DFT-r2SCAN predicts that GaAl3As4 (space group P-43m) has a heat capacity at constant volume (50 K) of 42.4 J/(mol K), a heat capacity at constant volume (100 K) of 97.6 J/(mol K), a heat capacity at constant volume (200 K) of 156.8 J/(mol K), a heat capacity at constant volume (298 K) of 177.6 J/(mol K), a heat capacity at constant volume (600 K) of 193.6 J/(mol K) and a heat capacity at constant volume (1000 K) of 197.6 J/(mol K).
DFT-r2SCAN gives Sr3Ge2O7 (space group I4/mmm) a heat capacity at constant volume (50 K) of 31 J/(mol K), a heat capacity at constant volume (100 K) of 103 J/(mol K), a heat capacity at constant volume (200 K) of 197 J/(mol K), a heat capacity at constant volume (298 K) of 240 J/(mol K), a heat capacity at constant volume (600 K) of 282 J/(mol K) and a heat capacity at constant volume (1000 K) of 293 J/(mol K).
r2SCAN+rVV10 gives Ag6 S8 Ta1 V1 (space group P-4m2, #115) a heat capacity at constant volume (50 K) of 136 J/(mol K), a heat capacity at constant volume (100 K) of 230 J/(mol K), a heat capacity at constant volume (200 K) of 328 J/(mol K), a heat capacity at constant volume (298 K) of 363 J/(mol K), a heat capacity at constant volume (600 K) of 389 J/(mol K) and a heat capacity at constant volume (1000 K) of 395 J/(mol K).
DFT-r2SCAN predicts that Ga1 In1 Mg1 S4 (space group I-4, #82) has a heat capacity at constant volume (50 K) of 40.6 J/(mol K), a heat capacity at constant volume (100 K) of 86.1 J/(mol K), a heat capacity at constant volume (200 K) of 137.2 J/(mol K), a heat capacity at constant volume (298 K) of 155.4 J/(mol K), a heat capacity at constant volume (600 K) of 169.4 J/(mol K) and a heat capacity at constant volume (1000 K) of 172.9 J/(mol K).
r2SCAN+rVV10 predicts that Ag1 Ba1 Bi1 Ca1 (space group F-43m, #216) has a heat capacity at constant volume (50 K) of 65.2 J/(mol K), a heat capacity at constant volume (100 K) of 88.0 J/(mol K), a heat capacity at constant volume (200 K) of 96.4 J/(mol K), a heat capacity at constant volume (298 K) of 98.4 J/(mol K), a heat capacity at constant volume (600 K) of 99.6 J/(mol K) and a heat capacity at constant volume (1000 K) of 99.6 J/(mol K).
r2SCAN+U+rVV10 gives Cl8 N1 W2 (space group P-1, #2) a heat capacity at constant volume (50 K) of 81 J/(mol K), a heat capacity at constant volume (100 K) of 152 J/(mol K), a heat capacity at constant volume (200 K) of 220 J/(mol K), a heat capacity at constant volume (298 K) of 245 J/(mol K), a heat capacity at constant volume (600 K) of 266 J/(mol K) and a heat capacity at constant volume (1000 K) of 272 J/(mol K).
DFT-r2SCAN predicts that Cs2S2O3·H2O (space group C2/m, #12) has a heat capacity at constant volume (50 K) of 74 J/(mol K), a heat capacity at constant volume (100 K) of 111 J/(mol K), a heat capacity at constant volume (200 K) of 149 J/(mol K), a heat capacity at constant volume (298 K) of 173 J/(mol K), a heat capacity at constant volume (600 K) of 208 J/(mol K) and a heat capacity at constant volume (1000 K) of 224 J/(mol K).
DFT-r2SCAN predicts that Ta4CN (space group C2/m) has a heat capacity at constant volume (50 K) of 28.8 J/(mol K), a heat capacity at constant volume (100 K) of 69.6 J/(mol K), a heat capacity at constant volume (200 K) of 103.8 J/(mol K), a heat capacity at constant volume (298 K) of 121.8 J/(mol K), a heat capacity at constant volume (600 K) of 141.0 J/(mol K) and a heat capacity at constant volume (1000 K) of 146.4 J/(mol K).
r2SCAN+rVV10 predicts that Ca1 Te4 Y2 (space group Imma, #74) has a heat capacity at constant volume (50 K) of 80.5 J/(mol K), a heat capacity at constant volume (100 K) of 136.5 J/(mol K), a heat capacity at constant volume (200 K) of 163.1 J/(mol K), a heat capacity at constant volume (298 K) of 169.4 J/(mol K), a heat capacity at constant volume (600 K) of 173.6 J/(mol K) and a heat capacity at constant volume (1000 K) of 174.3 J/(mol K).
r2SCAN+U gives O4 V1 Zn2 (space group C2/m, #12) a heat capacity at constant volume (50 K) of 23.1 J/(mol K), a heat capacity at constant volume (100 K) of 57.4 J/(mol K), a heat capacity at constant volume (200 K) of 108.5 J/(mol K), a heat capacity at constant volume (298 K) of 135.8 J/(mol K), a heat capacity at constant volume (600 K) of 162.4 J/(mol K) and a heat capacity at constant volume (1000 K) of 170.1 J/(mol K).
DFT-r2SCAN gives N4 P2 Zn1 (space group R-3, #148) a heat capacity at constant volume (50 K) of 7.7 J/(mol K), a heat capacity at constant volume (100 K) of 29.4 J/(mol K), a heat capacity at constant volume (200 K) of 70.0 J/(mol K), a heat capacity at constant volume (298 K) of 100.1 J/(mol K), a heat capacity at constant volume (600 K) of 144.9 J/(mol K) and a heat capacity at constant volume (1000 K) of 162.4 J/(mol K).
DFT-r2SCAN gives Au2 Ba5 O8 (space group I4/mmm, #139) a heat capacity at constant volume (50 K) of 100 J/(mol K), a heat capacity at constant volume (100 K) of 188 J/(mol K), a heat capacity at constant volume (200 K) of 284 J/(mol K), a heat capacity at constant volume (298 K) of 324 J/(mol K), a heat capacity at constant volume (600 K) of 360 J/(mol K) and a heat capacity at constant volume (1000 K) of 369 J/(mol K).
DFT-r2SCAN gives Ag1 O3 Y1 (space group Pbcm, #57) a heat capacity at constant volume (50 K) of 17.5 J/(mol K), a heat capacity at constant volume (100 K) of 45.0 J/(mol K), a heat capacity at constant volume (200 K) of 81.0 J/(mol K), a heat capacity at constant volume (298 K) of 99.0 J/(mol K), a heat capacity at constant volume (600 K) of 117.0 J/(mol K) and a heat capacity at constant volume (1000 K) of 122.0 J/(mol K).
r2SCAN+rVV10 gives Br8 Cl2 Sr5 (space group P4/n, #85) a heat capacity at constant volume (50 K) of 188 J/(mol K), a heat capacity at constant volume (100 K) of 302 J/(mol K), a heat capacity at constant volume (200 K) of 354 J/(mol K), a heat capacity at constant volume (298 K) of 364 J/(mol K), a heat capacity at constant volume (600 K) of 372 J/(mol K) and a heat capacity at constant volume (1000 K) of 374 J/(mol K).
r2SCAN+rVV10 gives Ge1 Se3 Tl2 (space group P-1, #2) a heat capacity at constant volume (50 K) of 87.6 J/(mol K), a heat capacity at constant volume (100 K) of 118.8 J/(mol K), a heat capacity at constant volume (200 K) of 139.2 J/(mol K), a heat capacity at constant volume (298 K) of 144.6 J/(mol K), a heat capacity at constant volume (600 K) of 148.2 J/(mol K) and a heat capacity at constant volume (1000 K) of 149.4 J/(mol K).
DFT-r2SCAN predicts that Ce1 Ir1 O6 Sr2 (space group P21/c, #14) has a heat capacity at constant volume (50 K) of 44 J/(mol K), a heat capacity at constant volume (100 K) of 105 J/(mol K), a heat capacity at constant volume (200 K) of 176 J/(mol K), a heat capacity at constant volume (298 K) of 208 J/(mol K), a heat capacity at constant volume (600 K) of 237 J/(mol K) and a heat capacity at constant volume (1000 K) of 245 J/(mol K).